Simulation summary

formula; symmetry; method; hole Fröhlich coupling constant; binding energy of the hole polaron [meV]; average longitudinal optical (LO) phonon energy [meV]
CuAlGeSe4; I-4; r²SCAN; 0.460; 15; 33